V3W2O12 (Pbcn, orthorhombic) | r²SCAN+U | formation energy relative to the convex hull: 85 meV/atom | D(EF): 0.15 per eV per atom | Sommerfeld constant without mass enhancement: 5.9 mJ/(mol K²) | crystal density: 4.36 g/cc | D(EF) with spin-orbit interaction: 0.15 per eV per atom
Y2PtCu (Pmn21) | DFT-r2SCAN | formation energy relative to the convex hull: 0.0 meV/atom | energy of cohesion: 5.29 eV per atom | D(EF): 0.65 per eV per atom | Sommerfeld constant without mass enhancement: 6.12 mJ/(mol K²) | crystal density: 8.30 g/cc | E_form (SOC): -0.829 eV per atom
Zr8Rh (I4/mmm, tetragonal) | DFT-r2SCAN | formation energy relative to the convex hull: 101 meV/atom | energy of cohesion: 5.76 eV per atom | D(EF): 1.37 per eV per atom | Sommerfeld constant without mass enhancement: 29.07 mJ/(mol K²) | crystal density: 7.11 g/cc
B2 CoGa (Pm-3m), at 6 GPa | DFT-r2SCAN | mean linear expansion coefficient α at 300 K: 9.742 10⁻⁶/K | macroscopic Grüneisen parameter at 300 K: 1.948 | heat capacity at 300 K under constant pressure: 47.14 J/(mol K) | entropy at 298.15 K: 54.38 J/(mol K)